According to DFT-HSE06, AgGaSeS (space group Pmm2) (3 + 3 superlattice) has an average distance d_avg from S to the 4 nearest atoms of 2.443 Å.